Compound	Space group	Method	Result
rhombohedral SnPbSe2Te	#160	rVV10	unit-cell volume (hexagonal axes, 15 atoms) 452.4 Å³; volume per atom 30.16 Å³
hexagonal AlPdY	-	PBEsol	unit-cell volume (Z = 3) 174.3 Å³
hexagonal Ni3ZrH4	#186	r2SCAN	unit-cell volume (16 atoms) 129.6 Å³
rhombohedral Th2PPo	#166	r2SCAN+rVV10	unit-cell volume (hexagonal axes) 350.2 Å³; number of atoms in the cell 12
germanium-IV	-	rev-vdW-DF2	unit-cell volume (16 atoms) 351.6 Å³
tetragonal Pd5Ge2	#123	r2SCAN	unit-cell volume 107.8 Å³; number of atoms in the cell 7; volume per atom 15.40 Å³
hexagonal IrBaLi	#187	r2SCAN	unit-cell volume 70.50 Å³; number of atoms in the cell 3
tetragonal Sc4Si2N	#139	r2SCAN	unit-cell volume (14 atoms) 252.7 Å³; volume per atom 18.05 Å³
TaRuRhCo	Pmmm	LDA	unit-cell volume (Z = 1) 52.74 Å³
tetragonal Nb2CaBaO6	#123	PBEsol	unit-cell volume (10 atoms) 130.5 Å³
W2MoPd	P4/mmm	HSE06	unit-cell volume (4 atoms) 61.77 Å³
B2 ZnY	#221	r2SCAN	unit-cell volume 45.28 Å³; number of atoms in the cell 2; volume per atom 22.64 Å³
tetragonal CoZn3N	#123	r2SCAN+rVV10	unit-cell volume (Z = 1) 61.49 Å³
rhombohedral AlCuNiSr	#160	SCAN	unit-cell volume (hexagonal axes, Z = 3) 240.0 Å³
Ti4Ni2O	Fd-3m	rVV10	unit-cell volume (112 atoms) 1471 Å³; volume per atom 13.13 Å³
orthorhombic Al3NiRu2	#65	PBEsol	unit-cell volume (Z = 2) 152.7 Å³; volume per atom 12.72 Å³
Heusler GaMnCo2	#225	r2SCAN	unit-cell volume (16 atoms) 182.7 Å³
trigonal SnFe2SrBa2O9	#164	PBEsol	unit-cell volume 184.9 Å³; number of formula units Z 1; volume per atom 12.32 Å³
Ba2Bi2O5	P21/c	r2SCAN	unit-cell volume (18 atoms) 339.3 Å³; volume per atom 18.85 Å³
triclinic Tl2Cs3Cl5	#2	r2SCAN+rVV10	unit-cell volume (Z = 2) 635.6 Å³
NbN	Fm-3m	PBE	unit-cell volume 87.23 Å³; number of atoms in the cell 8
cubic GaMnFe2	#225	r2SCAN	unit-cell volume 204.2 Å³; number of atoms in the cell 16; volume per atom 12.76 Å³
monoclinic NiCo3GeSi3	#6	r2SCAN	unit-cell volume (Z = 1) 95.33 Å³
trigonal Mn5MgTe6	#156	PBEsol	unit-cell volume 372.7 Å³; number of formula units Z 1